DFT results

Q: What does r2SCAN give for Ti3C2Bi in No. 194?
A: The worst-axis ρ_0λ is 43.4 ×10⁻¹⁶ Ω m².

Q: What does r2SCAN give for Sr6PtAu3 in P21/c?
A: The worst-axis ρ_0λ is 50.0 ×10⁻¹⁶ Ω m².

Q: What does r2SCAN+rVV10 give for PtSnTe4 in P2/m?
A: The worst-axis ρ_0λ is 56.3 ×10⁻¹⁶ Ω m².

Task: estimate the r2SCAN result for MnPd8Bi2 in No. 71.
Answer: worst-axis ρ_0λ 30.7 ×10⁻¹⁶ Ω m²

Task: estimate the r2SCAN result for V2As in No. 64.
Answer: worst-axis ρ_0λ 92.8 ×10⁻¹⁶ Ω m²

Q: What does r2SCAN give for SrIr4Ge6 in No. 121?
A: The worst-axis ρ_0λ is 206 ×10⁻¹⁶ Ω m².

Task: estimate the r2SCAN+rVV10 result for La4GeSe2S in No. 74.
Answer: worst-axis ρ_0λ 23.7 ×10⁻¹⁶ Ω m²

Task: estimate the r2SCAN+rVV10 result for Sr3Ni2Sb4 in C2/m.
Answer: worst-axis ρ_0λ 161 ×10⁻¹⁶ Ω m²

Task: estimate the r2SCAN result for Y2Ni2Zn3 in No. 12.
Answer: worst-axis ρ_0λ 23.4 ×10⁻¹⁶ Ω m²

Task: estimate the r2SCAN result for HfRh6Ge4 in No. 187.
Answer: worst-axis ρ_0λ 25.8 ×10⁻¹⁶ Ω m²

Q: What does r2SCAN give for Pt2CuGe in No. 123?
A: The worst-axis ρ_0λ is 16.1 ×10⁻¹⁶ Ω m².

Q: What does r2SCAN+rVV10 give for Sb16Se3 in No. 166?
A: The worst-axis ρ_0λ is 170 ×10⁻¹⁶ Ω m².